Computed values

We ran PBEsol on InLiO in P4/mmm and found that its unit cell volume (Z = 1) is 39.64 Å³.
We ran PET-MAD-S 1.6 (machine-learned potential) on wurtzite CdTe in P6$_{3}$mc and found that its unit cell volume (4 atoms) is 140.9 Å³.
We ran r²SCAN+rVV10 on Rb2TiBr6 in Fm-3m and found that its unit-cell volume (36 atoms) is 1122 Å³ and its volume per atom is 31.18 Å³.
We ran MACE-MPA-0 (machine-learned potential) on monoclinic HgCs$_{2}$Br$_{3}$Cl in Cm and found that its unit cell volume is 580.7 Å³, its number of atoms in the cell is 14 and its volume per atom is 41.48 Å³.
When monoclinic lithium aluminum fluoride Li$_{3}$AlF$_{6}$ in C2 is calculated with r²SCAN, the unit cell volume is 196.4 Å³ and the number of atoms in the cell is 20.
We ran vdW-DF2 on Ti2WC2 in P4/mbm and found that its cell volume is 116.1 Å³, its number of atoms in the cell is 10 and its volume per atom is 11.61 Å³.
When cubic potassium mercury chloride K$_{2}$HgCl$_{6}$ in Fm$\bar{3}$m is calculated with PBE, the unit cell volume (Z = 4) is 1029 Å³.
We ran r²SCAN+rVV10 on hexagonal intermetallic In$_{6}$GaBi$_{4}$ in P$\bar{6}$m2 and found that its conventional cell volume (Z = 1) is 318.2 Å³ and its volume per atom is 28.93 Å³.
When Hg3SeTe2 in P3m1 is calculated with PET-OMAD-S (machine-learned potential), the unit cell volume (Z = 1) is 196.1 Å³.
When Ni2NbSi in Pmn21 is calculated with r²SCAN, the volume of the unit cell (64 atoms) is 807.7 Å³.
When triclinic intermetallic InAu$_{2}$Bi in P$\bar{1}$ is calculated with r²SCAN, the cell volume V is 192.5 Å³, the number of atoms in the cell is 8 and the volume per atom is 24.07 Å³.
We ran r²SCAN on rhombohedral chromium tin carbide Cr$_{2}$SnC in R3m and found that its cell volume V (hexagonal axes) is 163.1 Å³, its number of formula units Z is 3 and its volume per atom is 13.59 Å³.